Simulation summary

Calculations on monoclinic KNa2Tl3Cl6 (C2/m) with r2SCAN+rVV10 yield a calculated smallest direct gap including spin–orbit coupling (SOC) of 3.62 eV.

With r2SCAN+rVV10, we obtain for rhombohedral Na2AgSbCl6 (R3) a calculated smallest direct gap including spin–orbit coupling (SOC) of 2.99 eV.

With DFT (r2SCAN), we obtain for orthorhombic Pb2Pa2O7 (Cmmm) a calculated smallest direct gap including spin–orbit coupling (SOC) of 2.52 eV.